Computed values

| formula | space group | functional | net magnetic moment [μB per atom] |
|---|---|---|---|
| Na5CuPoO2 | P4/mmm | r²SCAN | 0.0 |